Ca2Si3O8 (P21/c), (102) surface by r2SCAN meta-GGA => surface energy 0.80 J/m2
Zr2TaC2(10-1) (C2/c), Zr2TaC2-terminated, with Zr2TaC2 beneath by r2SCAN meta-GGA => surface energy 1.99 J/m2
SmPtSi(100) (I4_1md), d_slab = 4.2 Å by DFT (PBEsol) => surface energy 1.31 J/m2
Ba2MgBi2(010) (Cmc2_1), Ba-terminated, with Bi beneath by r²SCAN+rVV10 => surface energy 0.62 J/m2
fcc Cu(100) by r²SCAN+rVV10 => surface energy 2.06 J/m2; vs expt.: surface energy = 1.7 J/m² (single crystal, (100) face, 300 K)
Ho4GeSi3 (Pmm2), (001) surface by r2SCAN meta-GGA => surface energy 1.11 J/m2
FeGaAl(010) (Pmmm), terminated by half a layer of Ga, with FeAl beneath by r2SCAN meta-GGA => surface energy 1.54 J/m2
V4MnAl(110) (P4/mmm), d_slab = 4.2 Å by PET-OMat-S (machine-learned potential) => surface energy 2.25 J/m2